At the PET-OMat-S (machine-learned potential) level, RbNdS2 (space group R-3m, rhombohedral) shows a unit cell volume (hexagonal axes) of 358.0 Å³, a number of formula units Z of 3 and a volume per atom of 29.84 Å³.
According to r2SCAN, Al2Te3 (space group Cc, monoclinic) has a unit cell volume of 651.4 Å³, a number of atoms in the cell of 20 and a volume per atom of 32.57 Å³.